Computed values

At the DFT (r2SCAN) level, the (001) surface of triclinic Ba$_{16}$O$_{40}$OsTiW$_6$ [No. 1] shows a surface energy of 0.49 J/m².

At the r²SCAN+rVV10 level, the (10-17) surface of rhombohedral F$_{12}$S$_2$Si [No. 166] (remark: perhaps lowered by a distortion) shows a surface energy of 0.11 J/m².